First-principles data

r2SCAN gives tetragonal Ba2FePbS6 (P4/mmm) (remark: another spin order may be lower) a net moment of 4.02 μB/formula unit.

r2SCAN gives tetragonal Ba8HfTi7O24 (I4mm) a net moment of 0.00 μB/formula unit.